r2SCAN+D3(BJ) run on HfPtSnS6 [Cm] finished: mean distance between the platinum site and the 6 closest atoms = 2.411 Å